Computed values

At the LDA level, GaInO<sub>3</sub> in R3c shows a unit-cell volume (hexagonal axes, 30 atoms) of 324.4 Å³.
At the GFN1-xTB (tight binding) level, SiGe7 in P-43m shows a unit cell volume of 192.3 Å³, a number of formula units Z of 1 and a volume per atom of 24.04 Å³.
At the r2SCAN+U level, K4Ce3VO8 in R-3m shows a conventional cell volume (hexagonal axes) of 796.3 Å³, a number of formula units Z of 3 and a volume per atom of 16.59 Å³.
According to PBE, NdCoCu4In in Pnma has a volume of the conventional unit cell of 446.0 Å³ and a number of formula units Z of 4.
According to r2SCAN, CrHf<sub>5</sub>Sb<sub>2</sub> in I4/mcm has a unit cell volume of 666.6 Å³, a number of formula units Z of 4 and a volume per atom of 20.83 Å³.
At the r2SCAN level, Cr<sub>4</sub>MnCuSe<sub>8</sub> in F-43m shows a cell volume of 1163 Å³ and a number of atoms in the cell of 56.
According to PBEsol, GaPt<sub>2</sub>Y<sub>2</sub> in P4/mbm has a unit cell volume of 205.1 Å³ and a number of formula units Z of 2.
According to SG4, Zn<sub>3</sub>Ag<sub>2</sub>CuPd<sub>6</sub> in P-1 has a conventional cell volume (12 atoms) of 172.3 Å³.
At the r2SCAN+D3(BJ) level, Ca<sub>4</sub>S<sub>3</sub>OCl<sub>4</sub> in C2 shows a cell volume V (Z = 2) of 534.7 Å³.
At the r2SCAN+rVV10 level, K4SiSe4 in P42/nmc shows a unit cell volume (18 atoms) of 563.8 Å³.
At the r2SCAN level, zinc-blende cadmium(II) selenide shows a unit cell volume of 230.9 Å³, a number of atoms in the cell of 8 and a volume per atom of 28.86 Å³.
At the PBEsol level, VLaSe<sub>4</sub> in I4<sub>1</sub>/a shows a volume of the conventional unit cell of 628.5 Å³ and a number of formula units Z of 4.
According to r2SCAN, Bi<sub>3</sub>Sn<sub>2</sub>Zn<sub>2</sub>As in C2 has a volume of the conventional unit cell of 513.0 Å³ and a number of formula units Z of 2.
At the r2SCAN level, defect pyrochlore silver metaantimonate shows a conventional cell volume (80 atoms) of 1088 Å³.
According to r2SCAN, Nb<sub>2</sub>Ba<sub>4</sub>O<sub>9</sub> in P6<sub>3</sub>/m has a cell volume (30 atoms) of 531.3 Å³ and a volume per atom of 17.71 Å³.
According to PBEsol, GaRhFeRu in F-43m has a volume of the unit cell of 209.3 Å³ and a number of formula units Z of 4.